Calculated properties

| Formula | Space group | Theory | Result |
|---|---|---|---|
| rhombohedral Sr$_3$Y$_3$MgSe$_8$ | R$\bar{3}$m, #166 | r2SCAN+rVV10 | cell volume V (hexagonal axes) 1246 Å³; number of formula units Z 3 |
| cubic Li$_2$PdSb | F$\bar{4}$3m, #216 | GGA-PBEsol | cell volume V 249.3 Å³; number of formula units Z 4; volume per atom 15.58 Å³ |
| monoclinic MgCdZnSe$_3$ | Cm, #8 | HSE | cell volume V 312.9 Å³; number of atoms in the cell 12 |
| rhombohedral Pt$_3$WO$_6$ | R$\bar{3}$, #148 | r²SCAN | cell volume V (hexagonal axes, 30 atoms) 352.2 Å³ |
| Sn | Pm-3m | GGA-PBEsol | cell volume V (1 atom) 27.92 Å³ |
| trigonal GdYPd$_6$In | P3m1, #156 | MACE-MPA-0 (machine-learned potential) | cell volume V (9 atoms) 174.4 Å³ |
| Nb2PtAl3 | P63/mmc | PET-MAD-S 1.6 (machine-learned potential) | cell volume V 186.6 Å³; number of atoms in the cell 12 |
| diamond cubic Si | Fd-3m | rSCAN | cell volume V 160.6 Å³; number of atoms in the cell 8; volume per atom 20.07 Å³ |